Calculated properties

Q: What does r²SCAN+rVV10 give for Ba2SbF2 [I4/mmm, no. 139]?
A: The unit cell volume (Z = 2) is 269.5 Å³.

Q: What does r²SCAN+rVV10 give for Cs3KBi2O5 [Cm]?
A: The unit cell volume is 573.5 Å³ and the number of formula units Z is 2.